{"compound": "ZrTiWS7", "space_group": "P-1", "method": "r2SCAN+rVV10", "magnetic moment [μB per atom]": 0.00}
{"compound": "VMoSi4", "space_group": "C2/m", "method": "HSE06 hybrid DFT", "lowest optical phonon at the zone centre (negative if imaginary) [cm⁻¹]": 239.2}